Simulation summary

[r²SCAN] MgRh2B2 (Fddd): Rh 4d partial density of states at the Fermi level per eV per Rh atom = 0.054, B 2p partial density of states at the Fermi level per eV per B atom = 0.073
[r2SCANh] Sr2CrTaO6 (No. 127) (remark: not the ground state; doubtful: it includes the strain energy of another functional's geometry): E − E(I4/m ordering) = 35.24 meV per atom
[r²SCAN] KCu(SO4)2 (No. 2): hole mass mh at 5° off the b-axis = 3.2 m0, effective mass of holes at 6° to the bc-plane normal = 9.2 m0, mh* (3° from c*) = 45 m0
[r²SCAN] SrLaAuZn (P4mm): average Bader volume per Sr atom = 21.3 Å³, average Bader volume per La atom = 23.9 Å³, average Bader volume per Au atom = 34.7 Å³, average Bader volume per Zn atom = 31.1 Å³
[r²SCAN] Cd2RhF8 (No. 12): n(Cd 4d) per atom summed over filled states = 9.9, centroid of the occupied Cd 4d PDOS (E_VBM = 0) = -5.93 eV, n(Rh 4d) per atom summed over filled states = 6.6, centroid of the occupied Rh 4d PDOS (E_VBM = 0) = -3.25 eV, n(F 2p) per atom summed over filled states = 5.6, centroid of the occupied F 2p PDOS (E_VBM = 0) = -3.44 eV
[HSE06+BSE] BaSiF6 (R-3m): ground-state direct-exciton binding energy = 1.652 eV, refractive index at 589 nm including excitonic effects = 1.526
[r2SCAN with HSE06 band edges] Bi(BF4)3 (P63/m), Pb on Bi's site, in the growth that favours it most: energy of formation for net charge 0 with the electron chemical potential at the VBM = 1.29 eV, energy of formation for net charge -1 with the electron chemical potential at the VBM = 3.22 eV
[r2SCAN+rVV10 with HSE06 band edges] Sm2O2Te(103)/tetragonal BaTiO3(210) heterojunction (remark: 4f levels left out): valence band offset ΔEv (positive if lower in BaTiO3) = 2.07 eV, conduction band offset ΔEc (positive if lower in BaTiO3) = 0.81 eV
[GGA-PBEsol] delta′-niobium nitride, biaxially strained by +1% in the (11-20) plane: computed Eg = 0.00 eV [observed: unstrained NbN (δ, cubic, Fm-3m): band gap 0 eV (a metal, no gap)]
[GGA-PBEsol] LaSnSbO6 (P312): min. optical phonon freq. at Γ (imag. as negative) = 123.7 cm^-1
[r2SCAN with HSE06 band edges] AgAlO2 (P63/mmc), interstitial Ag, in equilibrium with the phases into which the crystal would decompose: energy of formation for net charge +1 with the electron chemical potential at the VBM = 3.65 eV
[HSE] Sc2GeSe (No. 166), shear strain of +2.25% between the [0001] and [1-100] directions: min. optical phonon freq. at Γ (imag. as negative) = 137.1 cm^-1
[r²SCAN] Cs2Na3TlO4 (No. 14), (011) surface, outermost layer O, subsurface Na, from the bulk band edges: surface ionization potential = 3.36 eV
[r2SCAN+rVV10] film of ThGe(100) on HfN(100): interfacial work of separation = 1.70 J m-2, minimum atom–atom distance between film and substrate = 2.73 Å, ΔΦ (ThGe relative to HfN) = 1.72 eV
[HSE06 + SOC] TaNiTe5 (Cmcm): electrical conductivity per relaxation time σ/τ of the undoped material at 300 K = 170 ×10¹⁸ per Ω m s, electrical conductivity per relaxation time σ/τ of the undoped material at 600 K = 170 ×10¹⁸ per Ω m s, electrical conductivity per relaxation time σ/τ of the undoped material at 900 K = 170 ×10¹⁸ per Ω m s
[r²SCAN] Ru2InSn (No. 123): CIE L* = 75, CIE a* = -3, b* = 11, chroma C* = 11
[r2SCAN+D3(BJ)] InGaSSe (No. 160): computed Eg = 1.05 eV
[r²SCAN] TaNiP8 (No. 163), (10-11) surface, outermost layer 2 P, subsurface P and, on the other side, outermost layer 3 P, subsurface P: average surface energy = 1.24 J m-2, mean direction-averaged surface stress (tensile positive) = 1.3 N/m
[RPA+ on r2SCAN's orbitals] bixbyite yttrium oxide, vacancy-mediated Al diffusion on the Y sublattice, charge state -3 (remark: this method missed its lab check): migration energy for three-dimensional diffusion = 2.31 eV
[r²SCAN] La4O4Se3 (Amm2), at 600 K: a-axis lattice thermal conductivity of a single 100 nm grain = 2.1 W m⁻¹ K⁻¹, grain-interior phonon thermal conductivity parallel to b at 100 nm grain size = 2.6 W m⁻¹ K⁻¹, grain-interior phonon thermal conductivity parallel to c at 100 nm grain size = 0.98 W m⁻¹ K⁻¹
[r²SCAN] spinel cadmium indium sulfide (remark: without LO-TO splitting): highest-frequency Γ mode without LO–TO splitting = 358 cm^-1 [observed: highest zone-centre phonon 366 cm⁻¹ (spinel, 300 K, A1g, Raman)]
[r²SCAN] RbPu4O12 (No. 12): net μ_spin (SOC) = 8.43 μB per formula unit
[PET-OMAD-S (machine-learned potential)] AlB3AsSb3 (Pmm2): min. optical phonon freq. at Γ (imag. as negative) = 87.93 cm^-1
[GGA-PBEsol] C12H16Cl2CuN4O2 (No. 2): maximum spin magnetic moment on a single atom = 0.547 μ_B
[r2SCAN+rVV10 and PBEsol+U] MnIn2Se2S2 (No. 5): elastic tensor component C46 = -0.3 GPa
[r²SCAN] 2H-LiTaS2: Vzz(Li) = -0.054 ×10²¹ V/m², Li quadrupolar asymmetry parameter ηQ = 0.00, magnitude of the Li quadrupole coupling constant = 0.053 MHz, highest Li NQR frequency = 0.026 MHz, Vzz(Ta) = -6.55 ×10²¹ V/m², Ta quadrupolar asymmetry parameter ηQ = 0.00
[MACE-MPA-0 (machine-learned potential)] ZrNi6Al (No. 123), under an applied pressure of 16 GPa: average volume per atom = 11.4 Å^3/atom
[PET-OMAD-S (machine-learned potential)] PbS2 (I4/mcm): average volume per atom = 23.0 Å^3/atom
[r2SCAN+U shifted to the HSE06 gap] spinel mercury chromite: coefficient of direct absorption for 589 nm light = 0.00 per μm, ideal solar conversion efficiency of a 0.5 micron thick PV cell without phonon-assisted absorption = 2.5 %
[PET-OMat-S (machine-learned potential)] PtCu6In (No. 187) (remark: without LO-TO splitting): highest-frequency Γ mode without LO–TO splitting = 217 cm^-1
[GGA-PBEsol] InAl4P3Bi2 (No. 160): average volume per atom = 25.6 Å^3/atom
[r2SCAN shifted to the HSE06 gap] Li4Hf3S8 (No. 166): computed energy difference ΔE (absorption onset minus band gap) = 0.03 eV, threshold energy for direct absorption of 10 per micrometer = 3.14 eV, coefficient of direct absorption for 589 nm light = 0.00 per μm, ideal solar conversion efficiency of a 0.5 micron thick PV cell without phonon-assisted absorption = 18.0 %